NaRuF6 [F-43m, cubic] by r2SCAN -> cell volume 485.4 Å³, number of formula units Z 4
Ni3CuAl4 [Pmmm, orthorhombic] by PBEsol -> cell volume V 96.29 Å³, number of atoms in the cell 8